rhombohedral Sc2MgZr intermetallic (R3m) by DFT-r2SCAN → magnetic moment 0.13 μB/formula unit